crystal & space group & functional & remark & result \\
\hline
CdSc2SeS3 & #166 & r2SCAN+rVV10 & - & magnetic moment 0.00 μB per formula unit \\
Na2HgTe2 & #72 & optB86b-vdW & - & net magnetic moment per formula unit 0.00 μB \\
RuPd3Co2 & #156 & rSCAN & another spin order may be lower & net moment 2.16 μB/formula unit \\
silver(I) iodide & #185 & r2SCAN+rVV10 & - & magnetic moment 0.00 μB/formula unit \\
α-VIr & - & PBEsol & - & net moment 0.00 μB per formula unit \\
Pr2O2S & P-3m1 & r2SCAN+rVV10 & 4f moments left out & total magnetic moment 0.00 μB per formula unit \\
Hf2AuBe2 & #139 & r2SCAN & the magnetic order is undecided & net moment per formula unit 1.92 μB \\
La2VReSb2O12 & P21/m & r2SCAN & - & net moment 0.00 μB/formula unit \\
BaMg10Ag2 & #69 & r2SCAN & - & total spin moment 0.00 μB per formula unit \\
GdCuHg2Cd12S16 & #121 & r2SCAN+rVV10 & the magnetic order is undecided & total magnetic moment 7.00 μB per formula unit \\
CaGd2InS & #123 & r2SCAN & not the ground state & net moment per formula unit 14.81 μB \\
GdAgGe & P-62m & HSE06 & other calculations of this phase find no net moment & magnetic moment 7.05 μB/formula unit \\
FeNiW2O8 & #12 & PBE+U & another spin order may be lower & total magnetic moment 6.0 μB/formula unit \\
Zn3Cr4(PO4)6 & #2 & r2SCAN+U & - & magnetic moment per formula unit 0.00 μB \\
Cd2Sn2TeI6 & #164 & r2SCAN+rVV10 & - & net magnetic moment 0.00 μB/formula unit \\
CoPt2Zn & #47 & r2SCAN & - & total magnetic moment 2.50 μB/formula unit \\
Co8InGeAl6 & #69 & r2SCAN & another spin order may be lower & net magnetic moment 3.14 μB per formula unit \\
wurtz-stannite Li2CdGeO4 & - & r2SCAN & - & net moment 0.00 μB/formula unit \\
CsCl-type ScIr & - & revPBE+D3 & - & net magnetic moment 0.00 μB/formula unit \\
RhPt3Zn4 & #123 & r2SCAN & - & total magnetic moment per formula unit 0.00 μB \\
GdYMn2Cl2 & #156 & r2SCAN+rVV10 & - & net magnetic moment per formula unit 7.0 μB \\
Tb5Ag2Sb & Pna21 & r2SCAN+rVV10 & 4f moments left out & magnetic moment 0.00 μB/formula unit \\
SrMn2GaAsO3 & #107 & r2SCAN & - & magnetic moment per formula unit 0.00 μB \\
ZnSi4C4 & P-3m1 & r2SCAN & - & magnetic moment 0.00 μB/formula unit \\
Mg4Ti6O4N5 & Cmmm & r2SCAN & - & total magnetic moment 0.00 μB/formula unit \\
Sc2SiH2 & #164 & r2SCAN & - & magnetic moment 0.00 μB per formula unit \\
Y9Ga5S21 & #173 & r2SCAN & - & magnetic moment 0.00 μB/formula unit \\
LiMn2S4 & Fd-3m & PBE & other calculations of this phase find no net moment & total magnetic moment per formula unit 5.01 μB \\
AgHg4O4Cl & #15 & r2SCAN+rVV10 & - & net moment per formula unit 0.00 μB \\
Y12Ni6Ga & Im-3 & r2SCAN & - & magnetic moment 1.74 μB per formula unit \\
La4Mg3Al & #166 & r2SCAN & - & net magnetic moment per formula unit 0.00 μB \\
Ir2CuSn4P & #121 & r2SCAN & - & total magnetic moment 0.00 μB/formula unit \\